{"formula": "hexagonal CdSe(10-10)/SiC(110) (F-43m) stack", "xc": "r2SCAN+rVV10 with HSE06 band edges", "valence offset (film less substrate) [eV]": 0.816, "conduction offset (film less substrate) [eV]": 0.0495}
{"formula": "InSe(0001) (P63/mmc)/orthorhombic Ag2BaSnSe4(010) stack", "xc": "r2SCAN+rVV10 with HSE06 band edges", "valence offset (film less substrate) [eV]": -0.736, "conduction offset (film less substrate) [eV]": -0.487}
{"formula": "rhombohedral RbSmSe2(10-14)/cubic SiC2N4(110) stack", "xc": "r2SCAN+rVV10 with HSE06 band edges", "remark": "4f levels left out", "valence offset (film less substrate) [eV]": 1.89, "conduction offset (film less substrate) [eV]": -1.16}
{"formula": "tetragonal ZnGeAs2(100)/tetragonal AlInP2(001) [zincblende (100)] stack, coincidence cell 3", "xc": "r2SCAN+rVV10", "remark": "not checked against measurements", "valence offset (film less substrate) [eV]": 0.72, "conduction offset (film less substrate) [eV]": -0.49}
{"formula": "tetragonal HgCdTe2(100) [zincblende (110)]/rhombohedral CuRhO2(10-14) stack", "xc": "r2SCAN+rVV10 with HSE06 band edges", "valence offset (film less substrate) [eV]": 0.572, "conduction offset (film less substrate) [eV]": -1.29}
{"formula": "P-4m2 AlGaAs2(112) [zincblende (110)] on P-4m2 AlInAs2(112) [zincblende (110)], fit 2", "xc": "r2SCAN+rVV10 with dielectric-dependent hybrid r2SCAN band edges", "remark": "not checked against measurements", "valence offset (film less substrate) [eV]": -0.13, "conduction offset (film less substrate) [eV]": 0.14}
{"formula": "trigonal Li2ZrF6(10-10)/ferroelectric orthorhombic HfO2(110) stack", "xc": "r2SCAN+rVV10 with HSE06 band edges", "valence offset (film less substrate) [eV]": -3.94, "conduction offset (film less substrate) [eV]": -1.00}
{"formula": "rhombohedral La2GeI2(0001)/monoclinic Ga4GeO8(20-1) stack", "xc": "r2SCAN+rVV10 with HSE06 band edges", "valence offset (film less substrate) [eV]": 4.13, "conduction offset (film less substrate) [eV]": 0.52}
{"formula": "monoclinic ZrSe3(001)/cubic BaO(100) stack", "xc": "r2SCAN+rVV10 with HSE06 band edges", "valence offset (film less substrate) [eV]": -0.0949, "conduction offset (film less substrate) [eV]": -2.37}
{"formula": "rhombohedral GaF3(10-14)/rhombohedral BaSnF6(01-12) stack", "xc": "r2SCAN+rVV10 with HSE06 band edges", "valence offset (film less substrate) [eV]": -0.479, "conduction offset (film less substrate) [eV]": -0.468}
{"formula": "Ia-3 Dy2O3(110) on P-4m2 InGaAs2(112) [zincblende (110)]", "xc": "r2SCAN+rVV10 with HSE06 band edges", "remark": "4f levels left out", "valence offset (film less substrate) [eV]": -2.57, "conduction offset (film less substrate) [eV]": 2.37}
{"formula": "cubic KMgF3(100)/cubic BaTe(100) stack", "xc": "r2SCAN+rVV10 with HSE06 band edges", "valence offset (film less substrate) [eV]": -5.36, "conduction offset (film less substrate) [eV]": 2.40}
{"formula": "orthorhombic TlF(100)/monoclinic Cu2SiS3(010) stack", "xc": "r2SCAN+rVV10 with HSE06 band edges", "valence offset (film less substrate) [eV]": 0.0240, "conduction offset (film less substrate) [eV]": 1.01}
{"formula": "P63/mmc InSe(0001) on P2/c MgWO4(010)", "xc": "r2SCAN+rVV10 with HSE06 band edges", "valence offset (film less substrate) [eV]": 2.29, "conduction offset (film less substrate) [eV]": -1.40}
{"formula": "tetragonal CdZnTe2(100) [zincblende (110)]/chalcopyrite AgAlTe2(110) stack, coincidence cell 4", "xc": "r2SCAN+rVV10 with HSE06 band edges", "remark": "this method missed its lab check", "valence offset (film less substrate) [eV]": 0.12, "conduction offset (film less substrate) [eV]": -0.32}
{"formula": "chalcopyrite CuInTe2(103)/hexagonal WS2(0001) stack", "xc": "r2SCAN+rVV10 with HSE06 band edges", "valence offset (film less substrate) [eV]": 0.60, "conduction offset (film less substrate) [eV]": -0.07}
{"formula": "cubic YNiBi(100)/tetragonal HgCdTe2(001) [zincblende (100)] stack", "xc": "r2SCAN+rVV10 with HSE06 band edges", "valence offset (film less substrate) [eV]": 0.770, "conduction offset (film less substrate) [eV]": 0.557}
{"formula": "half-Heusler LiZnP(110)/tetragonal Pr2O2Te(103) stack", "xc": "r2SCAN+rVV10 with HSE06 band edges", "remark": "4f levels left out", "valence offset (film less substrate) [eV]": 0.419, "conduction offset (film less substrate) [eV]": 0.0236}
{"formula": "I-42d CdGeAs2(110) on I-42d CdSiAs2(110), fit 3", "xc": "hybrid DFT (HSE06)", "remark": "this method missed its lab check", "valence offset (film less substrate) [eV]": 0.27, "conduction offset (film less substrate) [eV]": -0.74}
{"formula": "β-BaB2O4(11-20)/cubic PbSe(111) stack", "xc": "r2SCAN+rVV10 with HSE06 band edges", "valence offset (film less substrate) [eV]": -3.45}
{"formula": "cubic SrTiO3(100)/orthorhombic OsAs2(101) stack", "xc": "r2SCAN+rVV10 with HSE06 band edges", "valence offset (film less substrate) [eV]": -2.58, "conduction offset (film less substrate) [eV]": -0.50}
{"formula": "Pnma Sb2Se3(100) on Pbcn CaB2O4(001)", "xc": "r2SCAN+rVV10 with HSE06 band edges", "valence offset (film less substrate) [eV]": 1.95, "conduction offset (film less substrate) [eV]": -3.93}
{"formula": "cubic Bi2Sn2O7(110)/ferroelectric orthorhombic ZrO2(110) stack", "xc": "r2SCAN+rVV10 with HSE06 band edges", "valence offset (film less substrate) [eV]": 0.03}
{"formula": "P-4m2 InGaP2(100) [zincblende (110)] on F-43m ZnSe(110)", "xc": "r2SCAN+rVV10 with HSE06 band edges", "remark": "not checked against measurements", "valence offset (film less substrate) [eV]": 0.59, "conduction offset (film less substrate) [eV]": 0.02}
{"formula": "I4/mmm Rb2CaH4(001) on I-42m Cu2CdSnTe4(001)", "xc": "r2SCAN+rVV10 with HSE06 band edges", "valence offset (film less substrate) [eV]": -1.82, "conduction offset (film less substrate) [eV]": 2.09}
{"formula": "orthorhombic CuSbS2(001)/cubic BaO(100) stack", "xc": "r2SCAN+rVV10 with HSE06 band edges", "valence offset (film less substrate) [eV]": -0.105, "conduction offset (film less substrate) [eV]": -1.69}
{"formula": "fluorite CaF2(111)/tetragonal K2MgH4(001) stack", "xc": "r2SCAN+rVV10 with HSE06 band edges", "valence offset (film less substrate) [eV]": -5.06, "conduction offset (film less substrate) [eV]": -0.168}
{"formula": "F-43m InAs(110) on R-3 MgTiO3(10-14)", "xc": "r2SCAN+rVV10 with HSE06 band edges", "valence offset (film less substrate) [eV]": 3.58, "conduction offset (film less substrate) [eV]": -1.39}
{"formula": "Fm-3m CaO(100) on Pnma Ca2GeO4(100)", "xc": "r2SCAN+rVV10 with HSE06 band edges", "valence offset (film less substrate) [eV]": 1.05, "conduction offset (film less substrate) [eV]": 0.91}
{"formula": "orthorhombic KNbO3(010)/cubic Mg2Ge(110) stack, coincidence cell 2", "xc": "r2SCAN+rVV10 with HSE06 band edges", "valence offset (film less substrate) [eV]": -3.54, "conduction offset (film less substrate) [eV]": -0.676}
{"formula": "cubic BaSnO3(100)/InSe(0001) (P63/mmc) stack", "xc": "r2SCAN+rVV10 with HSE06 band edges", "valence offset (film less substrate) [eV]": -0.86, "conduction offset (film less substrate) [eV]": 0.60}
{"formula": "rhombohedral NaLuS2(0001)/trigonal MgBr2(0001) stack", "xc": "r2SCAN+rVV10 with HSE06 band edges", "valence offset (film less substrate) [eV]": 4.33, "conduction offset (film less substrate) [eV]": 2.11}